DFT results

3C-SiC:NV⁻ (Sn+Sn cap, C side, strain (+0.5, +1, −2)%) by PBE (216 sites) → axial zero-field splitting (ZFS) constant D 649.7 MHz, rhombic fine-structure parameter E 279 MHz, isotropic ¹³C hyperfine coupling constant A_iso at C1 50.9 MHz